Pb4CdS2Se3 in R-3m / optB88-vdW / hole mass (harmonic mean over directions) 0.220 m_e
rhombohedral Zn3InAlSe6 in No. 146, -1.5% equibiaxial strain in (0001) / GGA-PBEsol / hole mass (harmonic mean over directions) 1.101 m_e / median energy of the optical transitions 5.007 eV / energy relative to the unstrained cell 3.500 meV/atom / mean in-plane stress, positive in tension -1.501 GPa
trigonal Sr2H2O2ClBr in No. 156 / OFR2 / hole mass (harmonic mean over directions) 1.450 m_e
tetragonal KCd2AlS4 in No. 121 / AK13 (remark: doubtful) / hole mass (harmonic mean over directions) 1.274 m_e
monoclinic Sc8Te9Se3 in No. 6 / r²SCAN / hole mass (harmonic mean over directions) 0.450 m_e
tetragonal SrPbSe2 in No. 123 / TASK / hole mass (harmonic mean over directions) 0.189 m_e
triclinic Ba2Sr2Ti2Te7Se in No. 1 / r²SCAN / hole mass (harmonic mean over directions) 0.842 m_e / highest zone-centre vibration of the computed cell 337.0 cm⁻¹
tetragonal Ba3Ti2O7 in No. 139 / GGA-PBEsol (remark: doubtful: two programs disagree under PBEsol) / hole mass (harmonic mean over directions) 1.220 m_e
monoclinic SnSi3GeO9 in No. 5 / HISS (remark: doubtful) / hole mass (harmonic mean over directions) 3.398 m_e
monoclinic AgP3O8 in No. 12 / mBEEF (remark: doubtful) / hole mass (harmonic mean over directions) 5.741 m_e
cubic Li4HF3 in No. 221, +0.75% axial strain in the [111] direction / GGA-PBEsol / hole mass (harmonic mean over directions) 1.950 m_e / energy relative to the unstrained cell 0.183 meV/atom / uniaxial stress, positive in tension 0.990 GPa
tetragonal Cs2Sr2SbAs in No. 99 / GGA-PBEsol / hole mass (harmonic mean over directions) 1.008 m_e / shear modulus (Hill average) 7.82 GPa / Young's modulus (Hill average) 20.36 GPa / elastic constant C11 33.20 GPa / elastic constant C12 5.28 GPa
hafnium zirconate (HfZrO4) in No. 115 / r²SCAN (remark: doubtful) / hole mass (harmonic mean over directions) 1.599 m_e
rhombohedral ScAl3N4 in No. 160, biaxially strained by -2.25% in the (11-20) plane, cell otherwise fixed / LDA (remark: doubtful) / hole mass (harmonic mean over directions) 1.095 m_e
monoclinic PbClI in No. 12 / rev-vdW-DF2 / hole mass (harmonic mean over directions) 1.238 m_e
Ca2Al2O5 in Ima2, at 4 GPa / GGA-PBEsol (remark: doubtful) / hole mass (harmonic mean over directions) 1.278 m_e
ZrSnPtS6 in P3m1 / LDA / hole mass (harmonic mean over directions) 1.331 m_e
orthorhombic Nb2SbO7F in No. 65, biaxially strained by +3% in the (001) plane, cell otherwise fixed / HSE (remark: doubtful) / hole mass (harmonic mean over directions) 2.277 m_e
monoclinic Mg2Zn4Se5Te in No. 8 / GGA-PBEsol / hole mass (harmonic mean over directions) 0.316 m_e
monoclinic Mg4S2I3Br in No. 8 / PBEsol+D3 / hole mass (harmonic mean over directions) 0.520 m_e
orthorhombic HgBe3S2Se2 in No. 35 / GGA-PBEsol (remark: doubtful) / hole mass (harmonic mean over directions) 0.651 m_e
trigonal SrSiNbVO8 in No. 143 / HSE (remark: doubtful) / hole mass (harmonic mean over directions) 1.993 m_e
Mg2SnGeAsP3 in P1 / mBJ / hole mass (harmonic mean over directions) 0.383 m_e
orthorhombic RbAuH2I4 in No. 23 / LDA / hole mass (harmonic mean over directions) 0.817 m_e